DFT results

Calculations on trigonal Ca2VO3 (P-3m1) with r²SCAN+U yield a net magnetization of 0.00 μB/atom.